First-principles data

At the hybrid DFT (HSE06) level, orthorhombic CuScSnS₃ in #36 shows a calculated band gap Eg of 1.96 eV. At the DFT (r2SCAN) level, RuPdP in F-43m shows an electron-phonon coupling parameter λep of 0.20, a proportion of the total e-ph coupling strength λ carried by the three lowest-lying branches of 54 %, a superconducting critical temperature Tc of 0.00 K, an anisotropic superconducting transition temperature of 0.00 K, a phonon-enhanced Sommerfeld coefficient of 3.1 mJ/(K² mol of formula units) and a spin-summed Fermi-level DOS of 0.37 per eV per atom.